DFT results

r²SCAN gives CuAu6In2 (C2/m) a mean distance from the Cu site to its 12 nearest neighbours of 2.891 Å.